Calculated properties

PBEsol run on Li₂PdP₂ (lithium palladium phosphide) (I4₁/amd, No. 141) finished: total spin moment per formula unit = 0.00 μB
r²SCAN run on intermetallic Fe₂PdCu (P4mm, No. 99) finished: magnetic moment per formula unit = 6.2 μB
r²SCAN run on Ag₂GaBO₄ (Cmc2₁, No. 36) finished: net magnetisation per formula unit = 0.00 μB
r²SCAN run on Y₃Mn₃Ga₂Si (yttrium manganese gallium silicide) (P6̄2m, No. 189) finished: magnetic moment per formula unit = 0.00 μB
r²SCAN run on YPd₃H (yttrium palladium hydride) (Pm3̄m, No. 221) finished: total spin moment per formula unit = 0.00 μB
LDA run on Co4Ti3Al (Im-3m) (remark: another spin order may be lower) finished: magnetic moment = 1.05 μB/formula unit
PBE run on Cu₂MnVCl₆ (copper manganese vanadium chloride) (R3̄, No. 148) finished: magnetic moment = 2.0 μB/formula unit
HSE06 run on Ca₂Fe₂TaN₅ (calcium iron tantalum nitride) (P2₁, No. 4) finished: magnetic moment = 0.00 μB/formula unit